Simulation summary

DFT (r2SCAN) run on AlMg6Sr2 [C2/m] finished: interband ε2 at 0.5 eV = 82, interband ε2 at 0.75 eV = 76, interband ε2 at 1 eV = 48, interband ε2 at 1.25 eV = 36, interband ε2 at 1.5 eV = 24, interband ε2 at 2 eV = 14
DFT (r2SCAN) run on Ir5Sn6Bi [I4mm] finished: interband ε2 at 3 eV = 18, interband ε2 at 5 eV = 14
DFT (r2SCAN) run on Al8IrLa2 [P4/mmm] finished: interband ε2 at 0.5 eV = 30, interband ε2 at 0.75 eV = 19, interband ε2 at 1 eV = 25, interband ε2 at 1.25 eV = 35, interband ε2 at 1.5 eV = 29, interband ε2 at 2 eV = 23
DFT (r2SCAN) run on Cu4IrZn3 [Immm] finished: interband ε2 at 0.5 eV = 82, interband ε2 at 0.75 eV = 48, interband ε2 at 1 eV = 38, interband ε2 at 1.25 eV = 27, interband ε2 at 1.5 eV = 20, interband ε2 at 2 eV = 18
DFT (r2SCAN) run on KHg2-type Al2Sr finished: interband ε2 at 3 eV = 19, interband ε2 at 5 eV = 3.3
DFT (r2SCAN) run on PPdSm [P63/mmc] finished: interband ε2 at 0.5 eV = 3.0, interband ε2 at 0.75 eV = 2.1, interband ε2 at 1 eV = 2.3, interband ε2 at 1.25 eV = 9.3, interband ε2 at 1.5 eV = 27, interband ε2 at 2 eV = 19
DFT (r2SCAN) run on Mo2Sc3Si3 [P63/mcm] finished: interband ε2 at 0.5 eV = 47, interband ε2 at 0.75 eV = 41, interband ε2 at 1 eV = 32, interband ε2 at 1.25 eV = 28, interband ε2 at 1.5 eV = 30, interband ε2 at 2 eV = 21
DFT (r2SCAN) run on BRh6Sn4 [P63/mmc] finished: interband ε2 at 0.5 eV = 18, interband ε2 at 0.75 eV = 30, interband ε2 at 1 eV = 31, interband ε2 at 1.25 eV = 42, interband ε2 at 1.5 eV = 37, interband ε2 at 2 eV = 26
DFT (r2SCAN) run on CoPtV6 [Pm-3] finished: interband ε2 at 0.5 eV = 99, interband ε2 at 0.75 eV = 81, interband ε2 at 1 eV = 60, interband ε2 at 1.25 eV = 62, interband ε2 at 1.5 eV = 57, interband ε2 at 2 eV = 41
DFT (r2SCAN) run on Hf3Ru [Immm] finished: interband ε2 at 0.5 eV = 62, interband ε2 at 0.75 eV = 38, interband ε2 at 1 eV = 33, interband ε2 at 1.25 eV = 29, interband ε2 at 1.5 eV = 25, interband ε2 at 2 eV = 23
DFT (r2SCAN) run on Nb4Ir5Zn [P4/mmm] finished: interband ε2 at 3 eV = 23, interband ε2 at 5 eV = 13
r2SCAN+rVV10 run on AuSb2Te [R-3m] finished: interband ε2 at 3 eV = 4.7, interband ε2 at 5 eV = 2.8
DFT (r2SCAN) run on Ca2Ni3Ga [P63/mmc] finished: interband ε2 at 3 eV = 10, interband ε2 at 5 eV = 4.7
DFT (r2SCAN) run on RhPt3In2 [Pmc21] finished: interband ε2 at 0.5 eV = 77, interband ε2 at 0.75 eV = 58, interband ε2 at 1 eV = 52, interband ε2 at 1.25 eV = 45, interband ε2 at 1.5 eV = 34, interband ε2 at 2 eV = 23
DFT (r2SCAN) run on TaNb14Al [P4/mmm] finished: interband ε2 at 3 eV = 18, interband ε2 at 5 eV = 18
DFT (r2SCAN) run on CaPt3As [I4mm] finished: interband ε2 at 3 eV = 13, interband ε2 at 5 eV = 5.9